When ordered Zn₀.₂₅Hg₀.₇₅Te [No. 215] is calculated with PBEsol, the isotropically averaged linear thermal expansion coefficient (TEC) at 300 K is 6.698 ppm/°C, the mean Gruneisen parameter ⟨γ⟩ (300 K) is 0.714, the heat capacity at constant pressure (300 K) is 49.00 J/(mol K) and the S at 298.15 K is 100.12 J/(mol K).
When zincblende BeSe [No. 216] is calculated with PBEsol, the isotropically averaged linear thermal expansion coefficient (TEC) at 300 K is 6.806 ppm/°C, the mean Gruneisen parameter ⟨γ⟩ (300 K) is 0.841, the heat capacity at constant pressure (300 K) is 39.56 J/(mol K) and the S at 298.15 K is 43.20 J/(mol K).
We ran PET-OMAD-S (machine-learned potential) on wurtzite AlN [P63mc] and found that its isotropically averaged linear thermal expansion coefficient (TEC) at 300 K is 3.438 ppm/°C, its mean Gruneisen parameter ⟨γ⟩ (300 K) is 0.819, its heat capacity at constant pressure (300 K) is 30.76 J/(mol K) and its S at 298.15 K is 21.12 J/(mol K). Experimentally, it has a linear thermal expansion coefficient of 4.6 10⁻⁶/K (hexagonal), a heat capacity of 30.6 J/(mol K) (wurtzite, 300 K) and a standard entropy of 20.17 J/(mol K) (298.15 K).
We ran r²SCAN+rVV10, harmonic, at constant volume on TeO₂ [No. 19] and found that its harmonic vibrational heat capacity at 298 K calculated with r2SCAN is 58.2 J/(mol K). In experiments on TeO2 (P41212), the heat capacity is 16 cal/(mol K) (298 K).
We ran PET-OMAD-S (machine-learned potential) on Mg₄PbSi [No. 123] and found that its isotropically averaged linear thermal expansion coefficient (TEC) at 300 K is 18.33 ppm/°C, its mean Gruneisen parameter ⟨γ⟩ (300 K) is 1.518, its heat capacity at constant pressure (300 K) is 142.98 J/(mol K) and its S at 298.15 K is 193.14 J/(mol K).
We ran r²SCAN+rVV10, harmonic on K2Ag2ZrTe4 [C222] and found that its upper bound over lower bound of the lowest forbidden phonon frequency range (DFT-r2SCAN, 1 if there is none) is 1.18, its E_ZPE (r2SCAN) is 18.7 meV per atom and its lattice vibrational entropy (r2SCAN, T = 298 K) is 427.5 J/(mol K).
When Cu₃AlGa₂O₆ [No. 12] is calculated with PET-OMAD-S (machine-learned potential), the isotropically averaged linear thermal expansion coefficient (TEC) at 300 K is 6.499 ppm/°C, the mean Gruneisen parameter ⟨γ⟩ (300 K) is 1.038, the heat capacity at constant pressure (300 K) is 229.3 J/(mol K) and the S at 298.15 K is 240.5 J/(mol K).
We ran PET-OMAD-S (machine-learned potential) on LiPtIn₂ [No. 225] and found that its lowest zone-center optical phonon frequency (negative if imaginary) is 113.8 1/cm, its isotropically averaged linear thermal expansion coefficient (TEC) at 300 K is 16.70 ppm/°C, its mean Gruneisen parameter ⟨γ⟩ (300 K) is 2.089, its heat capacity at constant pressure (300 K) is 96.96 J/(mol K) and its S at 298.15 K is 153.92 J/(mol K).
When SrCaHg₂O₄ [No. 166] is calculated with a learned potential, harmonic, at constant volume, on a structure that the potential relaxed and DFT didn't, the lattice specific heat C_v at 298 K (harmonic phonons, ML potential) is 167.2 J/(mol K).
We ran self-consistent phonons (a learned potential corrected by PBEsol, on DFT's structure as the potential relaxed it when warm) on KBiF6 [Fm-3m] (temperature: 300) and found that its lowest static phonon frequency in the supercell at 300 K from SCPH with a PBEsol-corrected machine-learning potential is 3 1/cm, its static ω_min of the cell-doubling modes (SCPH, 300 K, PBEsol-corrected potential) is 6 1/cm, its lowest static ω_opt(Γ) (SCPH, 300 K, PBEsol-corrected potential) is 3 1/cm, its SCPH anharmonicity score at 300 K for the structure relaxed by a PBEsol-corrected machine-learned interatomic potential is 0.37, its F_vib(300 K) from SCPH with a PBEsol-corrected MLIP is -20.5 meV per atom and its S_vib(300 K) from SCPH with a PBEsol-corrected MLIP is 275.2 J/(mol K).
We ran r²SCAN, harmonic, at constant volume on NaOH [Pbcm] and found that its harmonic vibrational heat capacity at 298 K calculated with r2SCAN is 52.2 J/(mol K). In the lab, NaOH (Cmcm) shows a heat capacity of 59.54 J/(mol K) (298 K).
We ran PBEsol on L12 ZrAl₃ [No. 221] and found that its lowest zone-center optical phonon frequency (negative if imaginary) is 214.6 1/cm, its isotropically averaged linear thermal expansion coefficient (TEC) at 300 K is 11.28 ppm/°C, its mean Gruneisen parameter ⟨γ⟩ (300 K) is 1.656, its heat capacity at constant pressure (300 K) is 92.16 J/(mol K) and its S at 298.15 K is 100.16 J/(mol K). Measurements on ZrAl3 (tetragonal, I4/mmm) find a linear thermal expansion coefficient of 12.1 10⁻⁶/K.
We ran LDA on rocksalt MgSe and found that its isotropically averaged linear thermal expansion coefficient (TEC) at 300 K is 16.06 ppm/°C, its mean Gruneisen parameter ⟨γ⟩ (300 K) is 1.686, its heat capacity at constant pressure (300 K) is 48.04 J/(mol K) and its S at 298.15 K is 65.04 J/(mol K). Experimentally, it has a heat capacity of 47.98 J/(mol K) (rock salt, 298 K) and a standard entropy of 62.76 J/(mol K) (rock salt, 298 K).
When RbCdP [P63/mmc] is calculated with r²SCAN, harmonic, at constant volume, the harmonic vibrational heat capacity at 298 K calculated with r2SCAN is 71.4 J/(mol K).
When BaN2 [I4/mmm] is calculated with a learned potential, harmonic, at constant volume, on a structure that the potential relaxed and DFT didn't, the lattice specific heat C_v at 298 K (harmonic phonons, ML potential) is 60.0 J/(mol K).
When AlB2-type YB₂ [No. 191] is calculated with PBEsol, the isotropically averaged linear thermal expansion coefficient (TEC) at 300 K is 5.907 ppm/°C, the mean Gruneisen parameter ⟨γ⟩ (300 K) is 1.202, the heat capacity at constant pressure (300 K) is 54.75 J/(mol K) and the S at 298.15 K is 45.99 J/(mol K). Experimentally, it has a linear thermal expansion coefficient of 8.5 10⁻⁶/K (AlB2 type, along c, 293 to 873 K).